{"formula": "NbTe8Ti4", "sg": "No. 12", "xc": "r²SCAN+rVV10", "modulus of rigidity [GPa]": 30.8, "elastic modulus [GPa]": 77.2, "Poisson's ratio": 0.25, "theoretical density [g/cm3]": 6.39, "modulus of hydrostatic compression [GPa]": 51.5, "universal anisotropic index": 0.68}
{"formula": "BaGeS3", "sg": "P21/c", "lab value": "BaGeS3 (orthorhombic): density = 3.8 g/cm³", "xc": "r²SCAN+rVV10", "modulus of rigidity [GPa]": 14.1, "elastic modulus [GPa]": 36.7, "Poisson's ratio": 0.30, "theoretical density [g/cm3]": 3.84, "modulus of hydrostatic compression [GPa]": 26.7, "universal anisotropic index": 2.4}
{"formula": "Y3Cu5", "sg": "Cmcm", "xc": "r²SCAN", "modulus of rigidity [GPa]": 18, "elastic modulus [GPa]": 50}
{"formula": "Al2O6W", "sg": "No. 162", "xc": "r²SCAN", "modulus of rigidity [GPa]": 185, "elastic modulus [GPa]": 452}
{"formula": "F6Mn", "sg": "No. 2", "xc": "r²SCAN+U+rVV10", "modulus of rigidity [GPa]": 9, "elastic modulus [GPa]": 23}
{"formula": "Mn8ScTa3", "sg": "No. 8", "xc": "r²SCAN", "modulus of rigidity [GPa]": 94.3, "elastic modulus [GPa]": 212, "Poisson's ratio": 0.12, "theoretical density [g/cm3]": 9.66, "modulus of hydrostatic compression [GPa]": 93.9, "universal anisotropic index": 0.05}
{"formula": "Ca3CrN3", "sg": "Cmcm", "xc": "r²SCAN", "modulus of rigidity [GPa]": 55.4, "elastic modulus [GPa]": 139, "Poisson's ratio": 0.25, "theoretical density [g/cm3]": 3.30, "modulus of hydrostatic compression [GPa]": 93.4, "universal anisotropic index": 0.08}
{"formula": "CuLaO3", "sg": "No. 57", "xc": "r²SCAN", "modulus of rigidity [GPa]": 54.7, "elastic modulus [GPa]": 144, "Poisson's ratio": 0.31, "theoretical density [g/cm3]": 5.99, "modulus of hydrostatic compression [GPa]": 124, "universal anisotropic index": 0.46}
{"formula": "Bi2O5Ti", "sg": "No. 36", "xc": "r²SCAN", "modulus of rigidity [GPa]": 39, "elastic modulus [GPa]": 88}
{"formula": "Co5GaMn4", "sg": "No. 123", "xc": "r²SCAN+rVV10", "modulus of rigidity [GPa]": 116, "elastic modulus [GPa]": 291}
{"formula": "Fe5GaAl4", "sg": "P4/mmm", "xc": "r²SCAN", "modulus of rigidity [GPa]": 80, "elastic modulus [GPa]": 203}
{"formula": "Ti5Zn2GaN2", "sg": "P-6m2", "xc": "r²SCAN", "modulus of rigidity [GPa]": 89, "elastic modulus [GPa]": 221}